Calculated properties

Within r²SCAN, Sc5HfAl2 [Pbam] is found to have a volume per atom of 21.5 Å3/atom.

Within r²SCAN+rVV10, LaBaSb2Se6 [P2_1/c, no. 14] is found to have an E_hull of 0.0 meV atom⁻¹, an atomisation energy per atom of 4.11 eV atom⁻¹, a volumetric mass density of 5.82 g/cm3 and a spin-orbit-corrected formation energy per atom of -1.278 eV atom⁻¹.

Zn5Te4S [Imm2] was studied in r²SCAN+rVV10, where its calculated band gap equals 1.47 eV.

the Sc-Mg-Ir-Ga compound ScMgIr4Ga2 [P4/mmm, no. 123] was studied in r²SCAN, where its D(EF) equals 0.17 per eV per atom.

Within r²SCAN+SOC, BaCu2S2 [Pnma] is found to have an intrinsic a-axis conductivity per unit relaxation time (σa/τ) at T = 900 K of 0.0012 ×10¹⁸ per Ω m s, an intrinsic electrical conductivity in the b direction divided by the relaxation time at 900 K of 0.0055 ×10¹⁸ per Ω m s and an intrinsic σ/τ along c at 900 K of 0.00090 ×10¹⁸ per Ω m s.

Electrons as charge carriers in In8As7P [F-43m, no. 216] was studied in HSE06+SOC, where its Seebeck coefficient α for a doping density of 1e+18/cm³ at 600 K equals -183 μV/K and its Seebeck coefficient α for a doping density of 1e+19/cm³ at 600 K equals -69 μV/K.

cesium sodium iridium oxide (Cs3NaIrO4) [C2/c, no. 15] was studied in r²SCAN, where its effective mass of electrons equals 15.00 m0.

Sb2AsS2 [C2/m, no. 12] was studied in r²SCAN, where its Fröhlich effective mass for holes equals 0.39 m0 and its Fröhlich effective mass for electrons equals 0.30 m0.

Bi3AsS3 [P2_1/m, no. 11] was studied in HSE06+SOC, where its thermoelectric power of the undoped crystal along its least conducting principal axis at room temperature equals -83 μV/K, its thermoelectric power of the undoped crystal along its least conducting principal axis at 600 K equals -21 μV/K and its thermoelectric power of the undoped crystal along its least conducting principal axis at 900 K equals 11 μV/K.

the Ti-Co-Ir-Sn compound TiCoIrSn [F-43m, no. 216] was studied in r²SCAN, where its formation energy from the elements equals -0.54 eV atom⁻¹.

Within r²SCAN, the Mg-Au-Zn compound MgAu2Zn [I-4m2, no. 119] is found to have an unscreened Drude plasma energy of 6.92 eV, a minimum Drude plasma frequency over polarization directions of 5.56 eV, a LSPR quality factor −ε′/ε″ (λ = 633 nm) of 1.0, a solar absorptance of an opaque sample of 26 %, a T_lum (film thickness 10 nm) of 22 % and a hyperbolic bandwidth of 0.05 eV.

Within r²SCAN, calcium hafnium sulfide (Ca6HfS8) [Fm-3m, no. 225] (600 K) is found to have a median MFP of heat-carrying phonons of 13 nm, a κ-weighted median phonon speed of 2.7 km/s and a median phonon lifetime (heat-carrying modes) of 4.9 ps.